Computed values

monoclinic Ti$_4$Co$_2$In$_5$ (P2/m, #10) was studied in r2SCAN meta-GGA, where its V$_{zz}$ at the Co nucleus equals 6.36 ×10²¹ V/m², its EFG asymmetry parameter η at the Co site equals 0.54, its modulus of the cobalt nuclear quadrupole coupling e²Qq/h equals 64.6 MHz and its frequency of the uppermost Co NQR line equals 13.4 MHz.
CaMgNiGa2 (P4/mmm) (at 1.5 GPa) was studied in DFT-LDA, where its electronic DOS in a window of about ±0.2 eV centered on the Fermi energy equals 0.506 states/eV per atom.
CsRbGeO2S (C2/m) was studied in r2SCAN meta-GGA, where its effective mass of electrons at an angle of 4° to the crystallographic c axis equals 0.31 m_0, its electron mass in a direction 4° away from the perpendicular to the b–c plane equals 0.51 m_0 and its electron mass parallel to the b-axis equals 0.52 m_0.
CaBe2Ge2-type YIr$_2$Si$_2$ was studied in r2SCAN meta-GGA, where its energy width ΔE of the hyperbolic window equals 0.00 eV and its average interband ε₂ between 800 and 2500 nm equals 31.
triclinic C$_{15}$H$_{12}$AuNO$_2$ (P$\bar{1}$, #2) was studied in r2SCAN+rVV10 shifted to the HSE06 gap, where its static refractive index n(0) equals 1.90, its high-frequency dielectric constant ε$_∞$ equals 3.60, its n at 589 nm equals 1.98, its long-wavelength birefringence equals 0.502, its optical anisotropy Δn (589 nm) equals 0.586 and its ν$_d$ equals 13.
orthorhombic LaCo$_3$B (Imma, #74) was studied in r2SCAN meta-GGA, where its V$_{zz}$ at the La nucleus equals -6.99 ×10²¹ V/m², its EFG asymmetry parameter η at the La site equals 0.51, its modulus of the lanthanum nuclear quadrupole coupling e²Qq/h equals 34.8 MHz, its frequency of the uppermost La NQR line equals 7.26 MHz, its V$_{zz}$ at the B nucleus equals -0.87 ×10²¹ V/m² and its EFG asymmetry parameter η at the B site equals 0.12.
Within r2SCAN+rVV10, tetragonal ZnGaAlTe$_4$ (I$\bar{4}$, #82) is found to have a phonon cutoff frequency of 330 cm^-1, a frequency of the highest longitudinal optical (LO) mode at the Γ point of 327 cm^-1, a mean phonon frequency of 144 cm^-1, a Debye temperature Θ$_D$ based on the mean phonon frequency ⟨ω⟩ of 277 K, a largest phonon band gap of 52 cm^-1 and a zero-point energy of 26.8 meV/atom.
Within r2SCAN meta-GGA, normal spinel Mg2TiO4 (Fd-3m) is found to have a wavenumber of the highest-lying longitudinal polar phonon of 833 cm^-1.
Pt2NiAl3 (R3m) (+1% biaxial strain in the (11-20) plane) was studied in r2SCAN meta-GGA, where its lowest zone-center optical phonon frequency (negative if imaginary) equals 73.85 cm^-1.
CoGaV3Se8 (R3m) was studied in r2SCAN shifted to the HSE06 gap, where its n(E ⊥ c) at 589 nm equals 4.00 and its refractive index n in the crystallographic c direction at λ = 589 nm equals 3.93.
orthorhombic Pt$_3$Pb$_2$Se$_2$ (Cmcm, #63) was studied in r2SCAN meta-GGA, where its calculated energy gap equals 0.00 eV.
In4P2AsSb (I-4) was studied in GFN1-xTB (tight binding), where its second-order elastic constant C$_{44}$ equals 17.66 GPa, its ν$_{VRH}$ equals 0.384, its Vickers hardness predicted by an empirical model equals 2.246 GPa, its longitudinal wave velocity of the polycrystalline aggregate equals 3.892 km s⁻¹, its polycrystalline shear wave velocity equals 1.688 km s⁻¹ and its Debye temperature from elastic constants equals 185.8 K.
C10H12ClN3O (P-1) was studied in r2SCAN+rVV10, where its hole effective mass at 15° from the b axis equals 7.3 m_0 and its effective mass of holes in a direction inclined at 16° to [1$\bar{1}$$\bar{1}$] equals 9.7 m_0.
Within r2SCAN meta-GGA, tetragonal MgZr$_2$Ir$_9$ (P4/mmm, #123) is found to have a Fermi-level density of states g(E$_F$) in the presence of SOC of 0.92 per eV per atom and a cohesive energy including spin-orbit coupling of 6.43 eV atom⁻¹.
monoclinic Fr$_5$Ce$_2$F$_{12}$ (C2/m, #12) was studied in r2SCAN+U, where its mean atomic volume equals 22.9 Å³ per atom.
Within r2SCAN+rVV10, SrZnSb2 (I4/mmm) is found to have a CIELAB lightness L* of 63, a CIELAB a* of 2, a yellowness (b*) of -17 and a C* value in CIELAB color space of 17.
orthorhombic Y$_2$SiO$_4$Se (Pbcm, #57) was studied in r2SCAN meta-GGA, where its V$_{zz}$ at the Si nucleus equals 2.27 ×10²¹ V/m², its EFG asymmetry parameter η at the Si site equals 0.14, its V$_{zz}$ at the Se nucleus equals 4.57 ×10²¹ V/m² and its EFG asymmetry parameter η at the Se site equals 0.87.
Ti3RhN (Cmcm) was studied in r2SCAN meta-GGA, where its titanium 3d occupation number per atom equals 2.7, its occupied Ti 3d band center relative to the Fermi level equals -2.16 eV, its rhodium 4d occupation number per atom equals 8.3, its occupied Rh 4d band center relative to the Fermi level equals -3.22 eV, its nitrogen 2p occupation number per atom equals 4.2 and its occupied N 2p band center relative to the Fermi level equals -5.33 eV.
Within r2SCAN meta-GGA, rhombohedral MgIn(BO$_3$)$_2$ (R$\bar{3}$, #148) is found to have a magnetic transition temperature (MFA) of 157 K, a paramagnetic Curie temperature θ$_p$ of 157 K and a spin-wave bandwidth of 727 meV.
Nd and Rh on each other's sites in NdRh2P2 (P4/nmm) (charge: 0) was studied in r2SCAN meta-GGA (remark: ends as another defect, in which an exchanged atom lies far from the site that it was given), where its antisite pair formation energy (nearby sites) equals 4.76 eV.
hexagonal NiTe$_2$ (nickel ditelluride) (P6$_3$/mmc, #194) was studied in r2SCAN meta-GGA, where its total magnetic moment per atom equals 0.00 μB per atom.
Within an independent-particle absorption spectrum (r2SCAN, shifted to HSE06's gap), tetragonal Li$_3$UO$_4$ (I4/mmm, #139) (gap: HSE06, wavelength: 589, thickness: 500) is found to have a calculated blueshift of the optical absorption onset from the electronic band gap of 0.60 eV, a n at 589 nm of 1.93 and an optical anisotropy Δn (589 nm) of 0.103.
DyNi4B (P6/mmm) was studied in r2SCAN meta-GGA, where its resistivity at 300 K with current parallel to a equals 29 μΩ-cm and its resistivity parallel to c at 300 K equals 10 μΩ-cm.
LiBa2AgAs2 (P-6m2) was studied in r2SCAN meta-GGA, where its E$_{form}$ equals -1.07 eV atom⁻¹.